At the r²SCAN level, the (001) Bi₂EuIO₄ surface (P4/mmm, #123) (terminated by half a layer of I over Bi) shows a moment within spheres of topmost atoms (Eu) of 6.01 μB.
At the r²SCAN level, Ga₃Ta₅ (I4/mcm, #140) shows an interband ε2 (0.5 eV) of 77, an interband ε2 (0.75 eV) of 42, an interband ε2 (1 eV) of 29, an interband ε2 (1.25 eV) of 25, an interband ε2 (1.5 eV) of 25 and an interband ε2 (2 eV) of 20.
At the HSE level, F₆GaSb (C2/m, #12) shows a computed band gap of 5.01 eV.
According to r²SCAN, InLiO₆Si₂ pyroxene has a magnetic moment of 0.00 μB/atom.
At the r²SCAN level, AgInGeS4 (I-4) (remark: signs depend on the cell's orientation) shows a piezoelectric strain coefficient (d14) of 9.4 pC/N, a piezoelectric strain coefficient (d15) of -1.7 pC/N, a piezoelectric strain coefficient (d31) of -3.3 pC/N and a piezoelectric strain coefficient (d36) of 6.5 pC/N.
According to r2SCAN+U, O₆Pt₂Ti (P4₂/mnm, #136) has a formation energy of -1.58 eV/atom.
According to r2SCAN with HSE06 band edges, ScGe in contact with Cd₂SeTe(001) (remark: this method failed its lab check) has an electron barrier of -0.14 eV and a hole barrier of 1.23 eV.
At the vdW-DF-cx level, KLiMgSe2 (I-4m2) shows a lowest optical phonon at the zone centre (negative if imaginary) of 70.88 cm⁻¹.
According to r2SCAN+rVV10, SOCl₂ (sulfurous dichloride) (P2₁/c, #14) has an energy above hull of 0.0 meV/atom, a cohesive energy of 2.84 eV/atom and a density of 2.16 g/cm³.
According to r²SCAN, AlGaNi₂Y₂ (Pm, #6) has a formation energy of -0.61 eV/atom.
According to r²SCAN, a neutral Zr-site vacancy (VZr) (site 1 of 2) in N₄TiZr₃ (I4/mmm, #139) (32-atom supercell, referenced to the pure elements) has a formation energy of 3.16 eV.
According to HSE, Si on Ga's site next to interstitial F in wurtzite GaN (P63mc) (remark: Si_Ga–F_i(+2) can rearrange into a lower defect; F_i can rearrange into a lower defect) has a binding energy (positive if they attract) (Si_Ga(+1) + F_i(+1) → Si_Ga–F_i(+2)) of -0.43 eV.
At the HSE level, Al₅RuTi (P4/mmm, #123) (-2% isotropic strain within the (001) plane) shows a computed band gap of 0.00 eV.
At the r2SCAN+rVV10 with HSE06 band edges level, a vanadium-on-Te substitution in O₇STe₂ (Pmn2₁, #31) (remark: further charges may be stable) shows a unpaired electrons (charge +1) of 0.00, a unpaired electrons (charge 0) of 1 and a unpaired electrons (charge -1) of 2.
At the r²SCAN level, Fe₂₅Si₉ (P3̄, #147) shows a states at the Fermi level per eV per atom of its element (Fe 3d) of 0.65 and a states at the Fermi level per eV per atom of its element (Si 3p) of 0.19.
According to PET-OMAD-S (machine-learned potential), C₃MoTaW (R3, #146) has a lowest optical phonon at the zone centre (negative if imaginary) of 202.8 cm⁻¹.